DFT results

When SrSbAsO6 [P312] (+4.5% shear strain between [1-100] and [0001]) is calculated with TASK, the median of the optical transition energies is 12.01 eV.
When GeIO₆Sc [P312, no. 149] (fixed ScPbIO₆ cell) is calculated with GGA-PBEsol (remark: doubtful: two programs disagree under PBEsol), the median of the optical transition energies is 5.584 eV.
We ran Hartree-Fock on AlCuGa₄Te₈ [P4̄2m, no. 111] and found that its median of the optical transition energies is 10.15 eV.